Na2VO(P2O7) in P21/c was studied in HSE06, where its computed VBM–CBM gap equals 4.04 eV.

Within HSE06, Mn3Si2Se6 in P-31c is found to have a computed VBM–CBM gap of 2.11 eV.

Ba₂CaO₂Cl₂ in I4/mmm, no. 139 was studied in HSE06, where its computed VBM–CBM gap equals 4.64 eV.

CsYSeS in P-3m1 was studied in HSE06, where its computed VBM–CBM gap equals 2.56 eV.

LiIn₂PS₂ in I4̄m2, no. 119 was studied in HSE12, where its computed VBM–CBM gap equals 2.45 eV.

Within r2SCAN+U, Ni₂Ga₂O₅ (nickel gallium oxide) in P222₁, no. 17 is found to have a computed VBM–CBM gap of 2.79 eV.

AlSi₅Mo₂Ru₄ in I4/mmm, no. 139 was studied in GGA-PBEsol, where its computed VBM–CBM gap equals 0.00 eV.

Within GGA-PBEsol, HfTi2Cr2N5 in R3m (-3.6% biaxial strain in the (10-10) plane, other dimensions held) is found to have a computed VBM–CBM gap of 0.00 eV.

Rb3Sr2UTe6 in C2/m was studied in r2SCAN+rVV10, where its computed VBM–CBM gap equals 1.03 eV.

Cs₃TlMg₂Br₈ (cesium thallium magnesium bromide) in P3̄m1, no. 164 was studied in HSE06, where its computed VBM–CBM gap equals 4.91 eV.

Experimentally, unstrained LiNbO3 (trigonal, R3c) has a band gap of 4.2 eV (single crystal). ferroelectric LiNbO₃ in R3c, no. 161 ((112̄0) plane strained biaxially by -0.5%) was studied in evGW@r2SCAN, where its computed VBM–CBM gap equals 5.97 eV.

Within HSE06, intermetallic TiCrIrAl in F4̄3m, no. 216 is found to have a computed VBM–CBM gap of 0.00 eV.

Within HSE06, Ac2CuMnO6 in C2/m is found to have a computed VBM–CBM gap of 1.12 eV.

Measurements on AlAs (phase not stated) at ambient pressure find a band gap of 2.24 eV (4 K). wurtzite AlAs in P6₃mc, no. 186 (P = 2 GPa) was studied in HSE03, where its computed VBM–CBM gap equals 2.23 eV.

InCrBF₆ in P1, no. 1 was studied in HLE17, where its computed VBM–CBM gap equals 1.38 eV.

PuICl in C2/m, no. 12 was studied in HSE06, where its computed VBM–CBM gap equals 0.13 eV.

La₄Sc₂O (lanthanum scandium oxide) in I4/mmm, no. 139 was studied in HSE06, where its computed VBM–CBM gap equals 0.00 eV.

intermetallic Au₂Al₃ in P3̄m1, no. 164 was studied in r²SCAN, where its computed VBM–CBM gap equals 0.00 eV.

A (112̄0) slab of RbK₅As₂ (rubidium potassium arsenide) in P3m1, no. 156 (slab thickness = 5.8 Å) was studied in HSEsol, where its computed VBM–CBM gap equals 0.40 eV.

Within HSE06, KBiScOsO6 in R3 is found to have a computed VBM–CBM gap of 1.84 eV.

Within HSE06, NpSnBr₅ (neptunium tin bromide) in P2₁/m, no. 11 is found to have a computed VBM–CBM gap of 2.85 eV.

Within HSE06, In₃ThCl₇ (indium thorium chloride) in Cm, no. 8 is found to have a computed VBM–CBM gap of 3.38 eV.

Na₂Ga₂O₂SSe in Pm, no. 6 (+2% (001) biaxial strain, out-of-plane dimension fixed) was studied in GW (G₀W₀@PBE), where its computed VBM–CBM gap equals 3.91 eV.

Within r²SCAN, intermetallic Sc₃CoZn₂ in P4/mmm, no. 123 is found to have a computed VBM–CBM gap of 0.00 eV.

Bi2NbO5F in Pca21 was studied in HSE06, where its computed VBM–CBM gap equals 3.64 eV.

RbMgAlS₃ (rubidium magnesium aluminum sulfide) in Cmcm, no. 63 was studied in HSE06, where its computed VBM–CBM gap equals 4.07 eV.

Within HSE06, Tl4NpO5 in I4/m is found to have a computed VBM–CBM gap of 2.37 eV.

Within rVV10, HfZrPtS6 in P3m1 (+2.25% biaxial strain in the (0001) plane, other dimensions held) is found to have a computed VBM–CBM gap of 0.68 eV.

Zr4Ge3Si in Pmm2 was studied in r²SCAN, where its computed VBM–CBM gap equals 0.00 eV.

HfAlB4 in Immm was studied in r²SCAN, where its computed VBM–CBM gap equals 0.00 eV.

Within HISS, 1T-MnSe₂ is found to have a computed VBM–CBM gap of 0.00 eV.

Within HLE17, Sc₂Se₂O₆ClF in Pm, no. 6 is found to have a computed VBM–CBM gap of 4.28 eV.